DFT results

At the r2SCAN level, the (110) surface of InSn2Se4 (I-42d) (7.0 Å film) shows a nearest-neighbor distance averaged over all atoms of 2.690 angstrom, a distance between the top and bottom atomic planes of the slab of 5.828 angstrom and a minimum atomic pair distance r_min of 2.654 angstrom.
At the r2SCAN level, K2CdZrO4 (I-4, no. 82) (in the K2CdTiO4 lattice) shows a nearest-neighbor distance averaged over all atoms of 2.152 angstrom and an avg. NN distance at the Zr site (4 neighbors) of 1.963 angstrom.